PET-OMat-S (machine-learned potential) gives trigonal In$_3$NAs$_2$ (P3m1) a unit cell volume of 148.8 Å³ and a number of formula units Z of 1.

r2SCAN+SOC predicts that cubic ZnPtSn intermetallic (F$\bar{4}$3m) has a volume of the unit cell of 233.7 Å³, a number of atoms in the cell of 12 and a volume per atom of 19.47 Å³.

WC predicts that cubic Mg$_6$Al$_2$N (magnesium aluminum nitride) (Fm$\bar{3}$m) has a unit cell volume (36 atoms) of 651.4 Å³.

PBE gives cubic vanadium mononitride (F$\bar{4}$3m) a unit cell volume (8 atoms) of 86.97 Å³.

MACE-MPA-0+D3(BJ) (machine-learned potential) gives trigonal CdMg$_7$O$_8$ (cadmium magnesium oxide) (P3m1) a unit cell volume of 197.2 Å³ and a number of formula units Z of 1.

r2SCAN+rVV10 predicts that WC-type zirconium monotelluride has a cell volume V (2 atoms) of 47.96 Å³.

PET-OMat-S (machine-learned potential) gives Zr2ZnN (Cmcm) a volume of the unit cell (Z = 4) of 252.0 Å³.

r2SCAN+rVV10 predicts that tetragonal Sc$_3$Co$_2$Pd intermetallic (P4/mmm) has a volume of the unit cell (Z = 1) of 96.89 Å³.

r2SCAN predicts that monoclinic Ca$_2$LaBiGe$_2$O$_9$ (P2$_1$/c) has a unit cell volume (Z = 4) of 910.2 Å³.

LAK gives tetragonal MoRuAu intermetallic (I4mm) a volume of the conventional unit cell of 98.95 Å³, a number of atoms in the cell of 6 and a volume per atom of 16.49 Å³.

AM05 predicts that rhombohedral RhPdO$_2$ (rhodium palladium oxide) (R$\bar{3}$m) has a volume of the conventional unit cell (hexagonal axes, 12 atoms) of 141.5 Å³.

HSE06 gives monoclinic Hf$_3$ZrPd$_4$Ge$_4$ (hafnium zirconium palladium germanide) (Pm) a cell volume of 202.1 Å³ and a number of formula units Z of 1.

r2SCAN predicts that hexagonal LaMgIn intermetallic (P$\bar{6}$2m) has a conventional cell volume of 258.0 Å³ and a number of formula units Z of 3.

r2SCAN predicts that tetragonal YAuZn$_2$Ga intermetallic (I$\bar{4}$m2) has a unit cell volume (10 atoms) of 185.5 Å³.

r2SCAN gives monoclinic Li$_2$Pd$_2$O$_5$ (lithium palladium oxide) (P2$_1$/m) a cell volume V of 194.6 Å³ and a number of formula units Z of 2.

r2SCAN gives orthorhombic NaAu$_2$As (sodium gold arsenide) (Cmcm) a volume of the conventional unit cell of 354.1 Å³ and a number of atoms in the cell of 16.